When Fe3Al2Ge (space group P63/mmc) is calculated with DFT-r2SCAN (remark: other calculations of this phase find no net moment), the magnetic moment is 5.67 μB/formula unit.